DFT results

Crystal; Space group; Case; Method; Remark; Formation enthalpy [eV]
Cu2ScSi; No. 63; neutral silicon monovacancy, 32-atom cell, from the pure elements; r²SCAN; -; 2.18
indium zinc sulfide; -; neutral sulfur monovacancy (next to 3 Zn) in a sheet, 28-atom cell, from the pure elements; PBEsol; -; 1.95
CdSTe2Zn2; No. 21; neutral zinc monovacancy, 24-atom cell, from the pure elements; HSE06; doubtful: it includes the strain energy of another functional's geometry; 2.52
CuLi2O4Rh; No. 10; neutral lithium-on-rhodium antisite defect, 32-atom cell, from the pure elements; r²SCAN; -; -0.72
C4HfNbTa2; No. 25; neutral hafnium monovacancy, 32-atom cell, from the pure elements; SOGGA; doubtful: it includes the strain energy of another functional's geometry; 6.54
HfTi3Si2C6; P3m1; neutral Si-on-Ti antisite (site 3 of 3), 48-atom cell, from the pure elements; MACE-MPA-0 (machine-learned potential); -; 0.66
Ge2MgNiO6; No. 15; neutral nickel monovacancy, Ni-rich; r2SCAN+U; -; 5.94
PtRh; No. 141; neutral platinum-on-rhodium antisite defect, 32-atom cell, Pt-rich; mBEEF; doubtful: it includes the strain energy of another functional's geometry; -0.06
V9W4; No. 166; neutral tungsten monovacancy (16-fold site), 52-atom cell, V-rich; optPBE-vdW; doubtful: it includes the strain energy of another functional's geometry; 5.16
Cd2Hg2Te5Zn; No. 119; neutral tellurium monovacancy, site 2c at 0 0.5 0.25, Te-rich; r2SCAN+rVV10; ends as Hg on Te's site beside a vacancy of Hg; 1.34
C3Ta2TiV; No. 160; neutral interstitial tantalum, 28-atom cell, from the pure elements; HSE06; doubtful: it includes the strain energy of another functional's geometry; 5.04
orthorhombic CaVO3; Pnma; neutral V vacancy, V-rich; r2SCAN+U; -; 5.19
Se2Te2TiZr; No. 156; neutral tellurium-on-selenium antisite defect (next to 3 Zr), 24-atom cell, from the pure elements; rev-vdW-DF2; -; 0.80
N2Na2Si; No. 72; neutral nitrogen monovacancy, N-rich; r²SCAN; -; 4.44
N2H9InP2O8; Fdd2; neutral H vacancy, site 8a at 0 0 0.72, H-rich; r²SCAN; -; 2.69
Li3Te8Tm4; No. 164; neutral tellurium monovacancy, Te-rich; r2SCAN+rVV10; -; 1.54